Computed values

Formula, Space group, Functional, a* − b*
Sc3InO, Pm-3m, r2SCAN, -6.8